DFT results

BiMnCa2O6 [C2/m], (010) surface plane, 11.1 Å thick film by DFT (LDA) (remark: not the ground state; doubtful: it includes the strain energy of another functional's geometry) -> specific surface energy 0.84 J m⁻²
PdCr [Cmcm], (011) surface plane by DFT-r2SCAN -> specific surface energy 1.64 J m⁻²
FeB-type CuY [Pnma], (211) surface plane by DFT-r2SCAN -> specific surface energy 1.27 J m⁻²
LaIr [P63/mmc], (10-10) surface, 7.7 Å film by PET-OMAD-S (machine-learned potential) -> specific surface energy 0.94 J m⁻²
Bi7Ge8TaTe20 [Cm], (101) surface plane by r2SCAN+rVV10 (remark: may be polar) -> specific surface energy 0.38 J m⁻²
PdCo3Ti4 [R-3m], (11-20) surface plane, 4.2 Å thick film by DFT-PBEsol -> specific surface energy 1.79 J m⁻²
W3Al2N6 [Cmcm], (011) surface plane by DFT-r2SCAN -> specific surface energy 2.42 J m⁻²
Zn2MgS3 [Imm2], (010) surface plane, 5.8 Å thick film by sX-LDA (remark: doubtful: it includes the strain energy of another functional's geometry) -> specific surface energy 0.65 J m⁻²